Computed values

r2SCAN predicts that Mn₂Fe₃ (space group P4/mmm) has a closest Fe–Fe contact distance of 2.47 Å and a Mn–Fe nearest-neighbor distance of 2.61 Å.
r2SCAN predicts that Rb₂CuHgF₆ (space group I4/mmm) has a Cu–F nearest-neighbor distance of 1.91 Å, a Hg–F nearest-neighbor distance of 2.12 Å and a Rb–F nearest-neighbor distance of 3.04 Å.
r2SCAN predicts that CaLaAu₄ (space group Imm2) has a closest Au–Au contact distance of 2.75 Å, a Ca–Au nearest-neighbor distance of 3.21 Å and a La–Au nearest-neighbor distance of 3.21 Å.
r2SCAN+rVV10 gives Tl₃PaU₂Se₆ (space group C2/m) a Pa–Se nearest-neighbor distance of 2.89 Å, a U–Se nearest-neighbor distance of 2.93 Å and a Tl–Se nearest-neighbor distance of 3.27 Å.
r2SCAN+rVV10 predicts that C₁₁H₁₇NO₅ (space group P2₁) has a C–H nearest-neighbor distance of 1.09 Å, a C–N nearest-neighbor distance of 1.15 Å and a C–O nearest-neighbor distance of 1.21 Å.
r2SCAN gives YNiRu₂Ga₄ (space group R-3m) a Ni–Ga nearest-neighbor distance of 2.47 Å, a Ru–Ga nearest-neighbor distance of 2.54 Å and an Y–Ga nearest-neighbor distance of 2.97 Å.
r2SCAN+rVV10 predicts that K₂BePo₂ (space group Ibam) has a Be–Po nearest-neighbor distance of 2.60 Å and a K–Be nearest-neighbor distance of 3.49 Å.
r2SCAN predicts that Y₂CoPt₃Ge₄ (space group P-4m2) has a Pt–Ge nearest-neighbor distance of 2.45 Å, a Co–Ge nearest-neighbor distance of 2.46 Å and an Y–Ge nearest-neighbor distance of 3.17 Å.
r2SCAN gives Eu₃Zn₂Sb₃O₁₄ (space group R-3m) a Zn–O nearest-neighbor distance of 1.91 Å, a Sb–O nearest-neighbor distance of 1.94 Å and a Eu–O nearest-neighbor distance of 2.35 Å.
r2SCAN gives Nb₃Ru₂Au (space group P4/mmm) a Nb–Ru nearest-neighbor distance of 2.65 Å and a Nb–Au nearest-neighbor distance of 2.95 Å.
r2SCAN predicts that Rh₂Cu (space group C2/m) has a closest Cu–Cu contact distance of 2.56 Å and a closest Rh–Rh contact distance of 2.60 Å.
r2SCAN predicts that VNi₂Ru (space group P4/mmm) has a closest Ni–Ni contact distance of 2.49 Å and a V–Ru nearest-neighbor distance of 2.49 Å.